Calculated properties

Calculations on Ag2MgZr2F14 (C2/m) with r2SCAN meta-GGA yield a volume of 14.3 Å³ per atom.